Computed values

Ge1 Li1 Ru1 Ta1 [F-43m]
functional: r2SCAN
volume per atom: 14.1 Å³ per atom

Fe2 Ir5 Ni2, (001)-oriented slab, ~11 Å thick, indexed on the ordered crystal's axes, outermost Fe replaced by Cu
functional: r2SCAN
remark: doubtful
work function φ: 5.20 eV